crystal & symmetry & theory & result \\
\hline
La2YSe4 & Cmcm & r2SCAN+rVV10 & closest Y–Se contact distance 2.88 Å; closest La–Se contact distance 2.94 Å \\
RbAg$_{2}$PSe$_{2}$S$_{2}$ & C2 & r2SCAN+rVV10 & closest P–S contact distance 2.06 Å; closest P–Se contact distance 2.22 Å; closest Ag–S contact distance 2.49 Å; closest Rb–S contact distance 3.31 Å \\